Computed values

manganese hafnium bromide (MnHfBr6) [P-31c, no. 163]; r2SCAN+U+rVV10; largest spin moment within a sphere: 4.55 μB